Task: estimate the r²SCAN+rVV10 result for rhombohedral Sn3ScCl9 (R-3).
Answer: unit cell volume (hexagonal axes) 2152 Å³, number of atoms in the cell 78 and volume per atom 27.59 Å³

Task: estimate the r2SCAN result for tetragonal GaTh6Ge2 (I4/mcm).
Answer: volume of the conventional unit cell (36 atoms) 1008 Å³